{"formula": "sodium strontium osmium oxide Na₂SrOsO₅", "sg": "Immm", "xc": "r2SCAN", "hull distance [meV atom⁻¹]": 51, "atomization energy per atom [eV atom⁻¹]": 4.79, "ρ [g/cm3]": 5.64, "ΔE_f with SOC [eV atom⁻¹]": -1.877}
{"formula": "C₂H₆NaO₃PSe", "sg": "P2₁/c", "xc": "r²SCAN+rVV10", "hull distance [meV atom⁻¹]": 128, "atomization energy per atom [eV atom⁻¹]": 4.12, "ρ [g/cm3]": 2.24}
{"formula": "GeSi", "sg": "C2/m", "xc": "r2SCAN", "hull distance [meV atom⁻¹]": 58, "atomization energy per atom [eV atom⁻¹]": 4.22, "ρ [g/cm3]": 3.81}
{"formula": "indium chromium bromide In₃Cr₂Br₉", "sg": "P3m1", "xc": "r²SCAN+U+rVV10", "hull distance [meV atom⁻¹]": 37, "ρ [g/cm3]": 4.74}
{"formula": "C₁₂H₁₆CaN₁₂O₁₆Rb₂", "sg": "C2/m", "xc": "r²SCAN+rVV10", "hull distance [meV atom⁻¹]": 4, "atomization energy per atom [eV atom⁻¹]": 4.97, "ρ [g/cm3]": 2.23}
{"formula": "thallium bismuth cobalt chloride TlBiCoCl₆", "sg": "P312", "xc": "r²SCAN+U+rVV10", "hull distance [meV atom⁻¹]": 48, "ρ [g/cm3]": 4.27, "ΔE_f with SOC [eV atom⁻¹]": -1.027}
{"formula": "O₆P₂Pb", "sg": "P2₁/c", "xc": "r2SCAN", "hull distance [meV atom⁻¹]": 0.0, "atomization energy per atom [eV atom⁻¹]": 5.15, "ρ [g/cm3]": 4.74, "ΔE_f with SOC [eV atom⁻¹]": -2.146, "experimental value": "O6P2Pb (amorphous): density = 5 g/cm³ (melt-quenched glass)"}
{"formula": "potassium bismuth mercury selenide KBiHgSe₃", "sg": "P2₁/m", "xc": "r²SCAN+rVV10", "hull distance [meV atom⁻¹]": 43, "atomization energy per atom [eV atom⁻¹]": 2.71, "ρ [g/cm3]": 6.26, "ΔE_f with SOC [eV atom⁻¹]": -0.619}
{"formula": "barium zinc osmium oxide Ba₃ZnOs₂O₉", "sg": "P6₃/mmc", "xc": "r2SCAN", "hull distance [meV atom⁻¹]": 0.0, "atomization energy per atom [eV atom⁻¹]": 5.43, "ρ [g/cm3]": 8.10, "ΔE_f with SOC [eV atom⁻¹]": -2.133}
{"formula": "Li₂PRbSe₄", "sg": "I-42m", "xc": "r²SCAN+rVV10", "hull distance [meV atom⁻¹]": 4, "atomization energy per atom [eV atom⁻¹]": 3.26, "ρ [g/cm3]": 3.65}
{"formula": "BiTaO4", "sg": "Pnna", "xc": "r2SCAN", "hull distance [meV atom⁻¹]": 0.0, "atomization energy per atom [eV atom⁻¹]": 6.03, "ρ [g/cm3]": 9.06, "ΔE_f with SOC [eV atom⁻¹]": -2.347, "experimental value": "BiTaO4 (phase not stated): density = 9.149 g/cm³ (from XRD lattice parameters)"}
{"formula": "Br₂CsRe₃Se₄", "sg": "P2₁/c", "xc": "r²SCAN+rVV10", "hull distance [meV atom⁻¹]": 0.0, "atomization energy per atom [eV atom⁻¹]": 4.69, "ρ [g/cm3]": 7.05, "ΔE_f with SOC [eV atom⁻¹]": -0.809}
{"formula": "Cl₃O₁₀Se₂Tb₅", "sg": "C2/m", "xc": "r2SCAN", "remark": "4f levels left out", "hull distance [meV atom⁻¹]": 1, "ρ [g/cm3]": 6.21}
{"formula": "sodium lithium chloride Na₅LiCl₆", "sg": "C2/m", "xc": "r2SCAN", "hull distance [meV atom⁻¹]": 10, "atomization energy per atom [eV atom⁻¹]": 3.31, "ρ [g/cm3]": 2.18}
{"formula": "strontium calcium selenide SrCa₅Se₆", "sg": "C2/m", "xc": "r²SCAN+rVV10", "hull distance [meV atom⁻¹]": 8, "atomization energy per atom [eV atom⁻¹]": 4.77, "ρ [g/cm3]": 3.97}
{"formula": "sodium gallium bromide Na₄GaBr₅", "sg": "C2/m", "xc": "r²SCAN+rVV10", "hull distance [meV atom⁻¹]": 50, "atomization energy per atom [eV atom⁻¹]": 3.02, "ρ [g/cm3]": 3.50}
{"formula": "Br₄Cs₂F₂Hf", "sg": "I4/mmm", "xc": "r²SCAN+rVV10", "hull distance [meV atom⁻¹]": 68, "atomization energy per atom [eV atom⁻¹]": 4.27, "ρ [g/cm3]": 4.58, "ΔE_f with SOC [eV atom⁻¹]": -2.494}
{"formula": "Cl₁₀Nb₂OPo₄", "sg": "P-1", "xc": "r²SCAN+rVV10", "hull distance [meV atom⁻¹]": 4, "atomization energy per atom [eV atom⁻¹]": 3.59, "ρ [g/cm3]": 4.85, "ΔE_f with SOC [eV atom⁻¹]": -1.295}
{"formula": "francium potassium fluoride Fr₃KF₄", "sg": "Cmmm", "xc": "r2SCAN", "hull distance [meV atom⁻¹]": 36, "ρ [g/cm3]": 6.08, "ΔE_f with SOC [eV atom⁻¹]": -2.771}
{"formula": "copper cobalt vanadium oxide CuCoV₂O₇", "sg": "P1", "xc": "r²SCAN+U", "hull distance [meV atom⁻¹]": 29, "ρ [g/cm3]": 4.26}
{"formula": "K₅O₂PtTe", "sg": "P4/mmm", "xc": "r²SCAN+rVV10", "hull distance [meV atom⁻¹]": 0.0, "atomization energy per atom [eV atom⁻¹]": 3.29, "ρ [g/cm3]": 3.52, "ΔE_f with SOC [eV atom⁻¹]": -1.181}
{"formula": "Ag₄Br₃I", "sg": "Pmn2₁", "xc": "r²SCAN+rVV10", "hull distance [meV atom⁻¹]": 61, "atomization energy per atom [eV atom⁻¹]": 2.66, "ρ [g/cm3]": 5.38, "ΔE_f with SOC [eV atom⁻¹]": -0.325}
{"formula": "CsCuLa₂SSe₃", "sg": "Cmcm", "xc": "r²SCAN+rVV10", "hull distance [meV atom⁻¹]": 11, "atomization energy per atom [eV atom⁻¹]": 4.93, "ρ [g/cm3]": 5.30}
{"formula": "CaCl₂Cu₂O₄Sr₂", "sg": "I4/mmm", "xc": "r²SCAN+U", "hull distance [meV atom⁻¹]": 7, "ρ [g/cm3]": 4.66}